At the r2SCAN with HSE06 band edges level, a missing F atom (VF) in BaAuSF [Cmme] (under the most favorable growth conditions for the defect) shows a formation energy at the VBM for charge state +1 of 0.66 eV.